{"formula": "ScIrGa2", "sg": "Cmcm", "xc": "PET-OMat-S (machine-learned potential)", "volume [Å³ per atom]": 17}
{"formula": "CsLiMgH4", "sg": "P21", "xc": "DFT-r2SCAN", "formation energy [eV per atom]": -0.3}
{"formula": "amorphous Ti20.3Ba19.5O60.2", "xc": "r²SCAN+rVV10", "remark": "a learned potential made the glass; this method failed its lab check; its conductivities tend to be low", "Allen-Feldman thermal conductivity (600 K) [W/(m K)]": 0.621}
{"formula": "Na2MnS3", "sg": "C2/m", "xc": "DFT-HSE06", "calculated band gap [eV]": 1.3}
{"formula": "CrCo", "sg": "Cm", "xc": "DFT-r2SCAN", "net magnetic moment [μB per atom]": 1.2}
{"formula": "BiHg4S2Cl5", "sg": "P21", "xc": "r²SCAN+rVV10", "formation energy [eV per atom]": -0.8}
{"formula": "KAgCoBr4", "sg": "I-4", "xc": "r²SCAN+U+rVV10", "energy above hull [meV/atom]": 72, "density [g/cm³]": 3.95}
{"formula": "InGaAs (In fraction 0.5625)/In0.5625Al0.4375As0.75P0.25 heterostructure, (001) orientation, at the in-plane lattice constant of InP", "xc": "HSE06+SOC", "electron barrier from the first layer into the second [eV]": 0.553, "hole barrier from the first layer into the second [eV]": 0.326, "calculated first layer's gap [eV]": 0.601, "calculated second layer's gap [eV]": 1.48}